Calculated properties

[r2SCAN] Sr₄SnRuO₈ (P4/mmm): cell volume V (Z = 1) = 199.8 Å³, volume per atom = 14.27 Å³
[r2SCAN] SrZn2MoN4 (Pna21): cell volume V (Z = 4) = 454.7 Å³
[HSE06] LaRhSiP (P4/nmm): cell volume V (Z = 2) = 157.9 Å³
[PET-OMat-S (machine-learned potential)] Fe4Ir2GaSi (P-4m2): cell volume V = 101.6 Å³, number of atoms in the cell = 8, volume per atom = 12.71 Å³